Simulation summary

Within r²SCAN, Li3PrAs2 [P-3m1] is found to have an average QTAIM charge of Li of 0.86 e, an average QTAIM charge of Pr of 1.69 e and an average QTAIM charge of As of -2.13 e. Within r²SCAN+rVV10, non-crystalline Si0.6La0.24Al0.16O0.57N0.82 (remark: a learned potential made the glass) is found to have a high-frequency dielectric constant ε_∞ of 4.01 and a static dielectric constant of 13.4. SrNiTeO6 [P312] was studied in r²SCAN, where its formation energy from the elements equals -1.65 eV per atom. Within r²SCAN, NiIrGe2 [Pmc21] is found to have a DOS at E_F of 0.29 per eV per atom. Interstitial Na in MgZnSn2As4 [I-4] was studied in a hydrogen-like model (on r²SCAN+rVV10's band mass) (remark: a hydrogen-like estimate), where its position of the defect's donor level below E_CBM equals 0.01 eV and its min(E_T − E_V, E_C − E_T) for the deepest defect level equals 0.01 eV. Within r²SCAN, Ba4Ir6O19 [I23] is found to have a mass density of 7.94 g cm⁻³, an energy relative to competing phases of -9 meV atom⁻¹, a cohesive energy E_c of 5.19 eV per atom and a density of states at the Fermi level of 0.28 per eV per atom. Tb2Ti2O5S2 [I4/mmm] (at 600 K) was studied in r²SCAN, where its frequency below which phonons contribute 50% of κ_L equals 69 cm^-1 and its frequency below which phonons contribute 90% of κ_L equals 347 cm^-1. Within r²SCAN+rVV10, C24H12Cl4O8S8 [C2/m] is found to have an electron occupation of the 2p subshell per carbon atom of 2.5, a carbon 2p band centre (filled states only, valence band top at zero) of -6.16 eV, an electron occupation of the 1s subshell per hydrogen atom of 0.5, a hydrogen 1s band centre (filled states only, valence band top at zero) of -8.04 eV, an electron occupation of the 2p subshell per oxygen atom of 4.7 and an oxygen 2p band centre (filled states only, valence band top at zero) of -4.88 eV. ordered In0.125Ga0.875As [F-43m] was studied in r²SCAN, where its ΔE(VB1–VB2) equals 0.00 eV. Within r²SCAN, LaZnAsO [R-3m] is found to have a La root mean square displacement (1D RMSD) at 298 K of 0.072 angstrom, a Zn root mean square displacement (1D RMSD) at 298 K of 0.100 angstrom, an As root mean square displacement (1D RMSD) at 298 K of 0.082 angstrom and an O root mean square displacement (1D RMSD) at 298 K of 0.087 angstrom. Within r²SCAN, BaSr2Zn2 [C2/m] is found to have an EFG V_zz (Zn) of -2.84 ×10²¹ V/m², a (V_xx − V_yy)/V_zz at the Zn site of 0.58, an absolute value of eQV_zz/h at the zinc nucleus of 8.39 MHz and a highest Zn NQR frequency of 2.38 MHz. SnZrSiGeO7 [P1] was studied in HSE03, where its Θ_D (elastic) equals 487.4 K. Within r²SCAN, Y2MnCuC [P4/mmm] is found to have an ω_p of 2.95 eV, a root-mean-square Fermi velocity of 4.11 ×10⁵ m/s, an interconnect figure of merit ρλ of 24.1 ×10⁻¹⁶ Ω m², a lowest plasma frequency ω_p of 2.85 eV, a maximum plasma frequency of 3.15 eV and a resistivity scaling figure of merit ρλ for the best axis of 22.2 ×10⁻¹⁶ Ω m². Within HSE06, the Si-O pair (Si_Y–O_i) in cubic Y2O3 [Ia-3] (remark: the host may rearrange around Si_Y–O_i(+3)) is found to have a binding energy of the complex (positive = bound) for Si_Y^{2+} + O_i^{+} ⇌ (Si_Y-O_i)^{3+} of 0.67 eV. InSiS3 [P-31m] was studied in HSE06+D3, where its cell volume per atom equals 22.2 Å³/atom. HfH2S [R3m] (300 K) was studied in r²SCAN, where its third- to second-order force ratio F_3/F_2 in percent at classical thermal displacements equals 14, its four-phonon scattering as a percentage of all scattering of heat-carrying phonons equals 5 and its off-diagonal contribution to lattice thermal conductivity in percent equals 0.00. Free holes in GeSb2Te4 [R3m] was studied in r²SCAN+SOC (remark: The undoped crystal's own electrons and holes change the coefficient by 10 μV/K or more up to 10¹⁹ per cm³ at 300 K, up to 10²⁰ at 600 K and up to 10²⁰ at 900 K, and the second set's often at heavier doping and lower temperature too. Those values hang on the overlap, and on giving electrons and holes the same relaxation time. r2SCAN can close a real gap. HSE06 gives these bands no gap), where its thermopower at 900 K for a doping level of 1e+18 cm⁻³ equals 23 μV/K, its thermopower at 900 K for a doping level of 1e+19 cm⁻³ equals 31 μV/K, its thermopower at 900 K for a doping level of 1e+20 cm⁻³ equals 81 μV/K and its thermopower at 900 K for a doping level of 1e+21 cm⁻³ equals 69 μV/K. Tl3Tm2BiTe6 [C2/m] was studied in r²SCAN+rVV10, where its Tm–Te nearest-neighbor distance equals 3.05 angstrom, its Bi–Te nearest-neighbor distance equals 3.13 angstrom and its Tl–Te nearest-neighbor distance equals 3.37 angstrom. Within HSE06, Cs4NpS4 [I-42m] is found to have a calculated direct band gap of 2.94 eV. Within r²SCAN+rVV10, NbOCl2 [C2] is found to have a shear modulus of elasticity of 25 GPa and a Young's modulus (Y) of 61 GPa. Within r²SCAN, β-FeB [Pnma] (300 K) is found to have a frequency below which phonons contribute 50% of κ_L of 146 cm^-1 and a frequency below which phonons contribute 90% of κ_L of 207 cm^-1. Within r²SCAN, Rb3Hg4F12 [Im-3] is found to have an average QTAIM charge of Rb of 0.92 e, an average QTAIM charge of Hg of 1.41 e and an average QTAIM charge of F of -0.70 e. Within r²SCAN+rVV10, Gd2H2I3Br [P3m1] is found to have a cell volume per atom of 25.9 Å³/atom. Within r²SCAN, ordered KBa0.5Ca0.5NbO4 [P-3m1] is found to have a magnetic moment per atom of 0.00 μ_B/atom.